Calculated properties

## NaBaPtH3 [P6_3/mmc]
hybrid DFT (HSE06) results
calculated E_g: 1.82 eV

## MgHg2Zn3S6 [P3m1]
DFT (r2SCAN) results
min. optical phonon freq. at Γ (imag. as negative): 20.46 1/cm
κ_l,avg (300 K): 2.480 W/m-K
κ_L perpendicular to c at room temperature: 3.221 W/m-K
mean phonon thermal conductivity κ_ph at room temperature, excluding phonon-isotope scattering: 2.548 W/m-K

## AgCd2BO4 [I-42m], wavelength: 355, thickness: 2000, diameter: 50, bias: 3, gap: HSE06, bands: semilocal, electron mobility: 174
a photodiode's simulation (drift-diffusion from r2SCAN and HSE06, with an input set by hand) results
remark: with an input set by hand
photodiode f_3dB: 6.05 GHz
quantum efficiency under 355 nm illumination: 100 %
η × f_3dB: 6.05 GHz
saturation photocurrent density: 309.4 A/cm²

## Zr3TaRu4 [R-3m]
DFT (r2SCAN) results
elastic stiffness C11: 315 GPa
elastic stiffness C12: 151 GPa
elastic stiffness C13: 161 GPa
elastic stiffness C33: 304 GPa
elastic stiffness C44: 92.1 GPa
elastic stiffness C14: 15.1 GPa